{"compound": "orthorhombic RbCeBr3", "space_group": "Pnma", "method": "r2SCAN+U", "formation energy [eV per atom]": -2.04}
{"compound": "tetragonal bismuth copper oxyselenide", "space_group": "P4/nmm", "method": "optB88-vdW", "formation energy [eV per atom]": -0.73}
{"compound": "ceria (CeO2)", "space_group": "Fm-3m", "method": "LDA", "formation energy [eV per atom]": -3.77, "experiment": "formation enthalpy -1088.7 kJ/mol (298 K)"}
{"compound": "orthorhombic Mg5Ag6Ga", "space_group": "Immm", "method": "PET-MAD-S 1.6 (machine-learned potential)", "formation energy [eV per atom]": -0.19}
{"compound": "Lu2O2Se", "space_group": "P-3m1", "method": "r2SCAN", "remark": "doubtful: it includes the strain energy of another functional's geometry", "formation energy [eV per atom]": -3.37}
{"compound": "hexagonal lanthanum platinum bismuthide", "space_group": "P6_3mc", "method": "r2SCAN+rVV10", "formation energy [eV per atom]": -1.08}
{"compound": "rhombohedral Au2SnBi", "space_group": "R-3m", "method": "r2SCAN", "formation energy [eV per atom]": -0.04}
{"compound": "triclinic Sr6Fe5O15", "space_group": "P1", "method": "r2SCAN+U", "formation energy [eV per atom]": -2.29}